Li2CuP [Cmcm, no. 63] was studied in HSE, where its volume of the unit cell equals 235.4 Å³ and its number of atoms in the cell equals 16.
Within r²SCAN, AuCu3-type ThSn3 [Pm-3m, no. 221] is found to have a conventional cell volume of 106.8 Å³ and a number of atoms in the cell of 4.
Within r2SCAN+U, La2NiInO6 [Pc, no. 7] is found to have a conventional cell volume of 1023 Å³ and a number of atoms in the cell of 80.
Within r²SCAN, K3Ir2H9 [P63/mmc, no. 194] is found to have a unit cell volume of 404.9 Å³, a number of atoms in the cell of 28 and a volume per atom of 14.46 Å³.
Within GGA-PBEsol, spinel Sn3N4 [Fd-3m, no. 227] is found to have a cell volume V of 744.6 Å³, a number of atoms in the cell of 56 and a volume per atom of 13.30 Å³.
Within PET-MAD-S 1.6 (machine-learned potential), LuF3 [P63/mmc, no. 194] is found to have a unit cell volume (8 atoms) of 87.63 Å³.
NbAlC [P4/nmm] was studied in r²SCAN, where its unit cell volume (6 atoms) equals 78.45 Å³ and its volume per atom equals 13.07 Å³.
Ta5N3 [C2/c] was studied in r²SCAN, where its unit cell volume (32 atoms) equals 404.5 Å³.
Within r2SCAN+rVV10, LiP3 [P21/m, no. 11] is found to have a unit cell volume of 483.1 Å³ and a number of atoms in the cell of 24.
NaSr3AlAs2Se2 [P2/m, no. 10] was studied in r2SCAN+rVV10, where its volume of the unit cell equals 491.0 Å³, its number of atoms in the cell equals 18 and its volume per atom equals 27.28 Å³.
Within PBE+D3(BJ), NbWSe3Te [P3m1, no. 156] is found to have a cell volume of 128.9 Å³, a number of formula units Z of 1 and a volume per atom of 21.48 Å³.
Ge5SnS5Se [P3m1, no. 156] was studied in GGA-PBEsol, where its unit cell volume equals 244.9 Å³ and its number of atoms in the cell equals 12.
HgSc2SeTe3 [P1] was studied in LDA, where its unit cell volume (7 atoms) equals 223.4 Å³.
La3In2Al [P-3m1, no. 164] was studied in r2SCAN+SOC, where its unit cell volume (6 atoms) equals 179.8 Å³.
La4Cr4SeS [C2/m, no. 12] was studied in r²SCAN (remark: not the ground state; doubtful), where its volume of the unit cell equals 468.8 Å³ and its number of formula units Z equals 2.
Tl2TaSCl5 [I4mm, no. 107] was studied in r2SCAN+rVV10, where its cell volume V (18 atoms) equals 471.1 Å³.
Within r²SCAN, PdNi3In6 [P3m1, no. 156] is found to have a volume of the unit cell of 182.1 Å³ and a number of formula units Z of 1.
Within Stillinger-Weber (force field), Hg5S3Se2 [R3m] is found to have a unit-cell volume (hexagonal axes) of 787.9 Å³, a number of formula units Z of 3 and a volume per atom of 26.26 Å³.
Within SevenNet-l3i5+D3(BJ) (machine-learned potential), Hf2Zr3O10 [R-3m, no. 166] is found to have a conventional cell volume (hexagonal axes, 45 atoms) of 495.5 Å³.
Sn2Si3Ge3 [Cm, no. 8] was studied in vdW-DF3-opt1, where its unit-cell volume (16 atoms) equals 388.6 Å³ and its volume per atom equals 24.29 Å³.
Within r²SCAN, BaRh4Si4 [I4/m, no. 87] is found to have a volume of the unit cell of 316.3 Å³ and a number of formula units Z of 2.
Within r²SCAN, In2SiF6 [Fm-3m, no. 225] is found to have a unit cell volume (Z = 4) of 600.8 Å³.
In2GaSb3 [I-4m2, no. 119] was studied in MACE-MPA-0 (machine-learned potential), where its unit cell volume equals 407.0 Å³ and its number of atoms in the cell equals 12.
Within r²SCAN, UNi2SiC [Cmcm, no. 63] is found to have a conventional cell volume of 262.0 Å³ and a number of formula units Z of 4.